Simulation summary

When cubic RuH (space group Fm$\bar{3}$m) is calculated with r2SCAN, the unit-cell volume is 62.56 Å³, the number of atoms in the cell is 8 and the volume per atom is 7.820 Å³.
When monoclinic CsRbThSnS$_4$ (space group P2/m) is calculated with HSE06, the unit-cell volume (8 atoms) is 245.8 Å³ and the volume per atom is 30.73 Å³.
We ran BEEF-vdW on tetragonal YSc$_4$Ir$_5$ (space group P4/mmm) and found that its unit-cell volume (10 atoms) is 175.5 Å³ and its volume per atom is 17.55 Å³.
We ran PBE on orthorhombic Cd$_2$HgS$_3$ (space group Imm2) and found that its unit-cell volume is 318.3 Å³ and its number of atoms in the cell is 12.
We ran r²SCAN+D3(BJ) on orthorhombic SnW$_3$Se$_8$ (space group Imm2) and found that its unit-cell volume (24 atoms) is 530.5 Å³ and its volume per atom is 22.10 Å³.
We ran HSE06 on MnPt2Ni2 (space group C2/m) and found that its unit-cell volume (10 atoms) is 140.4 Å³.
When tetragonal Y$_2$Ni$_3$AuSi$_4$ (space group P$\bar{4}$m2) is calculated with r2SCAN, the unit-cell volume is 154.6 Å³ and the number of atoms in the cell is 10.
We ran PBE0 on LiBa23Sr6O30 (space group P1) and found that its unit-cell volume is 1212 Å³ and its number of formula units Z is 1.
When trigonal Ga$_5$AlN$_3$As$_3$ (space group P3m1) is calculated with PET-MAD-S 1.6 (machine-learned potential), the unit-cell volume (Z = 1) is 197.8 Å³ and the volume per atom is 16.48 Å³.
We ran r²SCAN+rVV10 on monoclinic K$_2$LaYS$_4$ (space group P2/m) and found that its unit-cell volume (8 atoms) is 216.8 Å³.
When Al5Ga3Te2Se3S3 (space group P3m1) is calculated with PET-OMat-S+D3(BJ) (machine-learned potential), the unit-cell volume is 393.9 Å³ and the number of formula units Z is 1.
We ran PBEsol on PdPt3 (space group Pm-3m) and found that its unit-cell volume (Z = 1) is 59.45 Å³.